Simulation summary

Within HSE06+D3(BJ), TiSnTaS6 in P3m1 is found to have a unit cell volume of 172.9 Å³ and a number of formula units Z of 1.
Ca2NH in R-3m was studied in PBEsol, where its unit cell volume (hexagonal axes, Z = 3) equals 186.5 Å³.
RbCu5Au4Ge4 in I4/mcm was studied in PBEsol, where its unit cell volume equals 926.2 Å³, its number of atoms in the cell equals 56 and its volume per atom equals 16.54 Å³.
BaMg7O8 in P-6m2 was studied in PET-OMat-S (machine-learned potential), where its unit cell volume equals 186.2 Å³ and its number of atoms in the cell equals 16.
MoCo4Al5 in P4/mmm was studied in MACE-MPA-0 (machine-learned potential), where its unit cell volume equals 122.6 Å³, its number of formula units Z equals 1 and its volume per atom equals 12.26 Å³.
Within HSE12, Ni3In in Pm-3m is found to have a unit cell volume of 51.80 Å³ and a number of formula units Z of 1.
Tl2CeP2S7 in P21/c was studied in vdW-DF3-opt2, where its unit cell volume equals 1190 Å³ and its number of atoms in the cell equals 48.
Within rVV10, In2Se5S in P1 is found to have a unit cell volume of 230.4 Å³, a number of atoms in the cell of 8 and a volume per atom of 28.80 Å³.